First-principles data

## Ta2RuNiSi2 (R3m), (11-20) surface, 6.1 Å film
PBEsol results
E<sub>vac</sub> − E<sub>F</sub>: 4.5 eV

## Ca3 Rh1 Zn2 (Pnma, No. 62)
r2SCAN results
Bader volume averaged over Ca sites: 16.7 Å³
Bader volume averaged over Rh sites: 32.0 Å³
Bader volume averaged over Zn sites: 35.4 Å³

## Cs4 O4 Pt1 (I4/m, No. 87), nitrogen substituting for oxygen, 1 out of 16
r2SCAN results
density of states N(E) averaged over approximately E<sub>F</sub> ± 0.4 eV: 0.686 states/eV per atom

## La1 Pd8 Sr3 (R3m, No. 160)
r2SCAN results
reflection dip wavelength λ<sub>dip</sub>: 440 nm
reflectance at the dip minimum: 44 %

## Ag4 Al3 La1 (R-3m, No. 166)
PBEsol results
heat of formation: -0.2 eV atom⁻¹

## InGaZnO4 (P2/m), Ga on Zn's site next to W on In's site, an ordered alloy
HSE06 results
remark: Ga_Zn–W_In(+4) may not be converged
defect magnetic moment μ in the q = +4 state: 0 Bohr magnetons

## Al2 Mn1 Y6 (P-62m, No. 189)
r2SCAN results
ħω_p: 2.52 eV
rms band velocity at the Fermi level: 3.48 ×10⁵ m/s
λ × ρ<sub>0</sub>: 29.3 ×10⁻¹⁶ Ω m²
minimum plasma frequency: 1.14 eV
maximum Drude plasma frequency: 4.05 eV
best-axis ρλ: 12.0 ×10⁻¹⁶ Ω m²

## Al2 Ga1 Mn6 Si3 (Immm, No. 71)
PBEsol results
density of states N(E) averaged over approximately E<sub>F</sub> ± 0.4 eV: 0.620 states/eV per atom
DOS spin polarization near E<sub>F</sub>: -42.39 %
Voigt–Reuss–Hill shear modulus: 78.92 GPa
E<sub>VRH</sub>: 206.1 GPa
Γ-point frequency of the computational cell's topmost phonon branch: 381.5 cm-1
largest local spin magnetic moment μ<sub>spin</sub>: 2.033 Bohr magnetons